[PET-MAD-S 1.6 (machine-learned potential)] BaSrAgGe (space group R3m, No. 160): unit-cell volume (hexagonal axes, Z = 3) = 467.6 Å³
[LDA] KLiTe (space group P4/nmm, No. 129): cell volume = 164.4 Å³, number of atoms in the cell = 6
[HSE06] Nb3CON (space group Imm2, No. 44): conventional cell volume (Z = 4) = 275.9 Å³
[r²SCAN] LaNb3O9 (space group C2, No. 5): unit cell volume (Z = 4) = 737.9 Å³, volume per atom = 14.19 Å³
[r2SCAN+rVV10] LuMgTiH7 (space group P4mm, No. 99): cell volume (10 atoms) = 80.50 Å³
[GGA-PBEsol] LiGaS2 (space group P3m1, No. 156) (remark: doubtful): unit cell volume (4 atoms) = 80.17 Å³
[r²SCAN] Al3S4 (space group P-43m, No. 215): conventional cell volume = 141.0 Å³, number of atoms in the cell = 7
[HSE06] SiGe3C4 (space group Amm2, No. 38): volume of the conventional unit cell = 191.7 Å³, number of formula units Z = 2